DFT results

Calculations on the 193Ir Mössbauer effect in Ir6RuFe2 in P-1 with DFT-r2SCAN yield a mean IS (vs. metallic Ir) of 0.46 mm/s.
Calculations on Bi2InTe4Cl in C2/m with DFT-PBEsol yield a Hill shear modulus of 11.77 GPa, a polycrystalline Young's modulus (Hill) of 30.25 GPa, a max. Γ phonon freq. (computed cell) of 173.1 cm-1, a ν (Hill average) of 0.284, a longitudinal sound speed in the polycrystalline material of 2.360 km s⁻¹ and a polycrystalline transverse sound velocity of 1.295 km s⁻¹.
With DFT-PBEsol, we obtain for Mn2Pt3 in I4/mmm (remark: not the ground state) a near-Fermi-level density of states (DOS, window half-width ≈ 0.2 eV) of 0.847 states/eV per atom, a spin polarization near the Fermi level of 24.08 % and a maximum local spin moment of 3.583 μ_B.
With DFT-r2SCAN, we obtain for Al2SnO4F2 in Pnma (at 300 K) an a-axis lattice thermal conductivity of 8.1 W/(m·K), a LTC along the b-axis of 9.2 W/(m·K) and a lattice thermal conductivity along the c axis of 7.9 W/(m·K).
With optB88-vdW, we obtain for BiPS in P1 (remark: doubtful: the cells may differ in a second way, such as a distortion that only some of them made, so their differences needn't come from the stated change) a calculated band gap Eg of 0.60 eV.
Calculations on NiSnS2O8 in C2/m with r2SCAN+U yield a C11 of 86.4 GPa, a C12 of 44.2 GPa, a C13 of 29.3 GPa, a C22 of 168 GPa, a C23 of 69.1 GPa and a C33 of 111 GPa.
Calculations on Ca4Bi2S in I4/mmm with DFT-HSE06 yield a calculated min. direct gap of 1.13 eV, a calculated band gap including spin-orbit coupling of 0.64 eV and a calculated minimum direct band gap with spin-orbit coupling of 0.64 eV.
Calculations on Ag2PdLiZr8 in I4/mmm (+4.5% [100]/[001] shear strain) with DFT-r2SCAN (remark: without LO-TO splitting) yield an ω_max(Γ) of 420 cm-1.
Calculations on InZnMg2 in P4/mmm with DFT-r2SCAN yield an average QTAIM charge of Mg of 1.48 e, an average QTAIM charge of Zn of -1.81 e and an average QTAIM charge of In of -1.16 e.
Calculations on Fm-3m LaSb(100) on P63/mmc InGaO3(10-12) with r2SCAN+rVV10 (remark: this method failed a lab check: work of separation) yield a work of separation (WoS) of 1.29 J/m^2.
With r2SCAN+U, we obtain for WK2F6 in C2/m a volume of 15.1 Å³/atom.
With r2SCAN+U, we obtain for Mo2O5 in C2/m a largest atomic magnetic moment of 1.51 μ_B, a magnetization of 0.00 T and a FM stabilisation energy against the most favourable competing order of -22 meV per magnetic atom.
Calculations on MgY2F8 in C2/m (+3% uniaxial strain along [010]) with DFT-PBEsol yield a total energy per atom referenced to zero strain of 6.242 meV per atom and an axial stress under uniaxial loading (tensile positive) of 5.128 GPa.
With r2SCAN + spin-orbit coupling, we obtain for electron transport in CuRb2Cl3 in Pnma a Seebeck coefficient at 300 K and a carrier concentration of 1e+18 cm⁻³ of -386 μV K⁻¹, a Seebeck coefficient at 300 K and a carrier concentration of 1e+19 cm⁻³ of -197 μV K⁻¹ and a Seebeck coefficient at 300 K and a carrier concentration of 1e+20 cm⁻³ of -65 μV K⁻¹.
With DFT-r2SCAN, we obtain for Mg2CdTe3 in Cc an incompressibility of 38 GPa.
Calculations on CrAlF6 in R-3 (at T = 300 K) with r2SCAN+U yield a lattice thermal conductivity κL of 16 W/(m·K), a lattice thermal conductivity κ_pure of isotopically pure material of 16 W/(m·K), a lattice thermal conductivity of a polycrystal with 100 nm grains of 11 W/(m·K), a lattice component of thermal diffusivity of 5.5 mm²/s, a volumetric heat capacity at constant volume of 2.84 MJ/(m³ K) and a heat-capacity-weighted anharmonic phonon linewidth as a percentage of frequency of 1.2.
With r2SCAN+U, we obtain for Nb2Ti3Cr3O16 in P1 a C11 of 238 GPa, a C12 of 75.0 GPa, a C13 of 66.5 GPa, a C22 of 249 GPa, a C23 of 72.0 GPa and a C33 of 187 GPa.
With r2SCAN+rVV10, we obtain for a film of Al(100) on La2Si2O7(100) (remark: this method failed a lab check: work of separation) a work of separation (WoS) of 0.42 J/m^2.
Calculations on Pt5Pd2Mg in I4/mmm with DFT-r2SCAN yield a Vzz at the Mg nucleus of -0.19 ×10²¹ V/m², an EFG asymmetry (Mg) of 0.00, an abs(CQ) for Mg of 0.926 MHz, a Mg NQR frequency ν_NQR (highest line) of 0.278 MHz and an EFG asymmetry (Pd) of 0.00.
Calculations on ZrLa2CaO6 in R-3 with DFT-HSE06 yield a calculated band gap Eg of 5.91 eV.
Calculations on a neutral Al vacancy (next to 2 As and 2 P) in GaAl3P2As2 in P-4m2 (32-atom cell) with PBEsol+D3(BJ) yield a calculated largest energy gap near the Fermi level of 1.083 eV and a calculated highest occupied to lowest unoccupied eigenvalue gap of 0.000 eV.
With DFT-r2SCAN, we obtain for TaCsSBr4 in C2 an incompressibility of 9 GPa.
Calculations on SmCrS3 in Pnma (at 600 K) with DFT-r2SCAN yield a κL along a in a single 100 nm grain of 1.2 W/(m·K), a κL ∥ b (within one 100 nm grain) of 3.0 W/(m·K) and a lattice thermal conductivity along the c axis within a single 100 nm grain of 1.4 W/(m·K).
With DFT-HSE06, we obtain for Li on Zn's site next to a vacancy of Zn in zinc-blende ZnSe in F-43m (remark: Li_Zn–v_Zn can rearrange into a lower defect; shallow levels aren't counted) a highest stable charge state of 0 e and a q_min (most negative stable charge) of -3 e.
Calculations on CdMg5S6 in C2/m (at T = 300 K) with DFT-r2SCAN yield a median free path of the heat carriers of 22 nm, a median velocity of the phonons responsible for heat conduction of 3.4 km s⁻¹ and a τ_median of heat-conducting phonons of 6.2 ps.
With r2SCAN+rVV10, we obtain for AlSr2SbSe5 in Cmc21 a formation energy per atom of -1.44 eV per atom.
Calculations on VS2Br2 in P-1 with r2SCAN+rVV10 yield a paramagnetic Curie temperature θp of -441 K.
With DFT-r2SCAN, we obtain for AlSr3Na3P4 in P63mc a bandgap (r2SCAN, SOC not included) of 1.47 eV.
Calculations on Sr2SeO4F2 in C2/c (at T = 300 K) with DFT-r2SCAN yield a wavenumber below which modes carry 50% of the heat in a polycrystal with 100 nm grains of 67 cm-1 and a wavenumber below which modes carry 90% of the heat in a polycrystal with 100 nm grains of 294 cm-1.
With DFT-r2SCAN, we obtain for InAuSe2 in P-421m a conduction band edge slope dE_c/dT at 300 K with fixed lattice parameters of -0.50 meV/K, a zero-point shift ΔE_CBM excluding lattice expansion of -40 meV and a conduction band edge shift at 300 K (fixed lattice) of -166 meV.
With r2SCAN+rVV10, we obtain for Ga2Te2BrCl in Cm an effective mass of holes in the b direction of 0.36 m0, a hole mass along an axis tilted 16° from [101] of 1.4 m0 and a hole mass along an axis tilted 29° from [10−1] of 2.5 m0.
Calculations on La2Te4SeS in Amm2 with r2SCAN+rVV10 yield a La RMS displacement per axis at 298 K of 0.090 Å, a Te RMS displacement per axis at 298 K of 0.098 Å, a Se RMS displacement per axis at 298 K of 0.089 Å and a S RMS displacement per axis at 298 K of 0.098 Å.